Within r²SCAN+rVV10, R-3m RbHoSe2(10-14) on P21/c ZrO2(110) is found to have a work per unit area to separate the interface into two free surfaces of 0.716 J/m2, a minimum interfacial distance of 2.20 Å and an interface dipole of 0.138 eV.

V$_2$As in Cmce, no. 64 was studied in r²SCAN, where its V$_{zz}$(As) equals -1.49 ×10²¹ V/m², its electric field gradient asymmetry η at the arsenic nucleus equals 0.27, its absolute value of eQV_zz/h at the arsenic nucleus equals 11.2 MHz and its highest-frequency As NQR line equals 5.67 MHz.

Within PBEsol, NaBC in P-6m2, no. 187 is found to have a lowest optical phonon frequency at Γ (imaginary shown as negative) of 223.5 cm^-1.

Within r²SCAN, Mg2HfPd2 in Cmmm is found to have an imaginary dielectric function ε$_2$ (interband only) at 0.5 eV of 51, an imaginary dielectric function ε$_2$ (interband only) at 0.75 eV of 36, an imaginary dielectric function ε$_2$ (interband only) at 1 eV of 27, an imaginary dielectric function ε$_2$ (interband only) at 1.25 eV of 20, an imaginary dielectric function ε$_2$ (interband only) at 1.5 eV of 15 and an imaginary dielectric function ε$_2$ (interband only) at 2 eV of 8.5.